[MACE-MPA-0 (machine-learned potential)] YCuTe2O8 (P-1) (remark: doubtful: it relaxed to a cell whose proportions differ from the given one's by over 8%): lowest q = 0 optical phonon frequency ν_opt (minus sign if imaginary) = -54.44 1/cm
[r2SCAN meta-GGA] Y4S4TeSe (C2/m): lowest q = 0 optical phonon frequency ν_opt (minus sign if imaginary) = 19.83 1/cm
[DFT (PBEsol)] FeGe2 (I4/mcm), +1.6% biaxial strain in the (110) plane: lowest q = 0 optical phonon frequency ν_opt (minus sign if imaginary) = 131.7 1/cm
[HSE06 hybrid DFT] BaLaSn2O6 (Fm-3m): lowest q = 0 optical phonon frequency ν_opt (minus sign if imaginary) = -217.9 1/cm
[PET-OMat-S (machine-learned potential)] Ti₂RhN (R3̄m): lowest q = 0 optical phonon frequency ν_opt (minus sign if imaginary) = 101.0 1/cm
[DFT (PBEsol)] In₂AlGaS₄ (I4̄2m): lowest q = 0 optical phonon frequency ν_opt (minus sign if imaginary) = 45.02 1/cm
[PET-MAD-S 1.6+D3(BJ) (machine-learned potential)] CaMoN2 (P63/mmc): lowest q = 0 optical phonon frequency ν_opt (minus sign if imaginary) = 118.1 1/cm
[GFN1-xTB (tight binding)] GaAl₃P₃Sb (P3m1): lowest q = 0 optical phonon frequency ν_opt (minus sign if imaginary) = 25.54 1/cm
[r2SCAN meta-GGA] BiAuTe₂ (R3̄m): lowest q = 0 optical phonon frequency ν_opt (minus sign if imaginary) = 26.51 1/cm
[PET-OMat-S (machine-learned potential)] InGa₃P₃Sb (P3m1), +1.6% (112̄0) biaxial strain: lowest q = 0 optical phonon frequency ν_opt (minus sign if imaginary) = 41.29 1/cm
[r2SCAN meta-GGA] Ba₃GeO (Imma): lowest q = 0 optical phonon frequency ν_opt (minus sign if imaginary) = 13.32 1/cm
[r2SCAN meta-GGA] Au₄GeBi₂S (I4/mmm): lowest q = 0 optical phonon frequency ν_opt (minus sign if imaginary) = -204.6 1/cm
[r2SCAN meta-GGA] Ag₂InGaSe₂Te₂ (C2), +3% (001) biaxial strain: lowest q = 0 optical phonon frequency ν_opt (minus sign if imaginary) = 21.32 1/cm
[DFT (PBEsol)] Sn₂CSi (R3m): lowest q = 0 optical phonon frequency ν_opt (minus sign if imaginary) = -54.75 1/cm
[PET-OMAD-S (machine-learned potential)] MgHfIrTl (F4̄3m): lowest q = 0 optical phonon frequency ν_opt (minus sign if imaginary) = 110.8 1/cm
[DFT (PBEsol)] La₂CoNiC (P4/mmm): lowest q = 0 optical phonon frequency ν_opt (minus sign if imaginary) = -36.55 1/cm
[DFT (PBEsol)] Ca₂HfZrSbP₃ (Pm), -0.5% (001) biaxial strain: lowest q = 0 optical phonon frequency ν_opt (minus sign if imaginary) = 82.74 1/cm
[DFT (PBEsol)] SnGeSi₄ (Imm2), at a pressure of 2 GPa: lowest q = 0 optical phonon frequency ν_opt (minus sign if imaginary) = 67.14 1/cm, direction-averaged lattice contribution to the thermal conductivity at 300 K = 41.42 W/m-K, direction-averaged lattice contribution to the thermal conductivity at 300 K with every element isotopically pure = 46.35 W/m-K
[vdW-DF3-opt1] MgHgTe2 (P-4m2), -1% biaxial strain in the (001) plane: lowest q = 0 optical phonon frequency ν_opt (minus sign if imaginary) = 24.22 1/cm
[PET-OMat-S (machine-learned potential)] Cd₄SSe₂Te (R3m): lowest q = 0 optical phonon frequency ν_opt (minus sign if imaginary) = 23.32 1/cm
[DFT (PBEsol)] Pd₂AuZn₃ (P4/mmm), biaxially strained by +1.5% in the (001) plane, cell otherwise fixed: lowest q = 0 optical phonon frequency ν_opt (minus sign if imaginary) = 56.20 1/cm
[r²SCAN+D3(BJ)] Hf₂TaMoS₄Se₄ (C2/m) (remark: not the ground state): lowest q = 0 optical phonon frequency ν_opt (minus sign if imaginary) = -68.41 1/cm
[HSE12] TaWNiCu (Pmmm): lowest q = 0 optical phonon frequency ν_opt (minus sign if imaginary) = 72.62 1/cm
[DFT (PBEsol)] Rh2Sn3Pb (Fmm2), at 12 GPa: lowest q = 0 optical phonon frequency ν_opt (minus sign if imaginary) = 93.61 1/cm
[r2SCAN meta-GGA] In₃AlAsP₃ (Pmm2): lowest q = 0 optical phonon frequency ν_opt (minus sign if imaginary) = 65.06 1/cm
[HSE06 hybrid DFT] TaVMn (Imma): lowest q = 0 optical phonon frequency ν_opt (minus sign if imaginary) = 148.5 1/cm
[PET-OMAD-S (machine-learned potential)] ordered Cd₀.₂Zn₀.₈S (R3m): lowest q = 0 optical phonon frequency ν_opt (minus sign if imaginary) = 38.34 1/cm
[DFT (PBEsol)] La₄Sc (I4/m): lowest q = 0 optical phonon frequency ν_opt (minus sign if imaginary) = 58.08 1/cm
[r2SCAN meta-GGA] WMoCo₈Al₂ (P3m1) (remark: doubtful): lowest q = 0 optical phonon frequency ν_opt (minus sign if imaginary) = 78.36 1/cm
[DFT (PBEsol)] BaCuZnAl (R3m): lowest q = 0 optical phonon frequency ν_opt (minus sign if imaginary) = 63.15 1/cm, ab-plane electron-phonon resistivity at 300 K = 22.02 μΩ cm, 300 K lattice-scattering resistivity along c = 64.70 μΩ cm, electron-phonon coupling parameter = 0.536, electronic mean free path ℓ at 300 K = 6.782 nm
[r²SCAN+D4] Ca₂MgO₃ (P3̄m1): lowest q = 0 optical phonon frequency ν_opt (minus sign if imaginary) = 168.2 1/cm, average high-frequency dielectric constant = 3.454, polarization-averaged long-wavelength refractive index = 1.858, optical birefringence (extraordinary minus ordinary) = -0.001
[HSE06 hybrid DFT] Ir₂RhAl₃ (Cmmm), -2% (001) biaxial strain: lowest q = 0 optical phonon frequency ν_opt (minus sign if imaginary) = 116.7 1/cm